Computed values

When T′-Pr2CuO4 in I4/mmm (for T = 600 K) is calculated with DFT (r2SCAN), the a-axis phonon thermal conductivity κ_ph is 4.5 W/(m K), the lattice thermal conductivity κ_l in the b direction is 4.5 W/(m K) and the lattice thermal conductivity along [001] is 2.1 W/(m K).

We ran r²SCAN+U on spherocobaltite (CoCO3) (for T = 600 K) and found that its κ_L is 5.0 W/(m K), its κ_L (isotopically pure) is 5.1 W/(m K), its κ_lat (grain size 100 nm) is 4.3 W/(m K), its lattice thermal diffusivity is 1.4 mm²/s, its C_V is 3.64 MJ/(m³ K) and its anharmonic phonon linewidth as a percentage of phonon frequency (weighted by heat capacity) is 2.6.

When YPO4 in P2_1/c (for T = 600 K) is calculated with DFT (r2SCAN), the a-axis phonon thermal conductivity κ_ph is 2.3 W/(m K), the lattice thermal conductivity κ_l in the b direction is 2.2 W/(m K) and the lattice thermal conductivity along [001] is 2.2 W/(m K).

We ran DFT (r2SCAN) on U2ZrS5 in Pnma (at 600 K) and found that its κ_L is 1.2 W/(m K), its κ_L (isotopically pure) is 1.2 W/(m K), its κ_lat (grain size 100 nm) is 0.96 W/(m K), its lattice thermal diffusivity is 0.62 mm²/s, its C_V is 1.91 MJ/(m³ K) and its anharmonic phonon linewidth as a percentage of phonon frequency (weighted by heat capacity) is 4.2.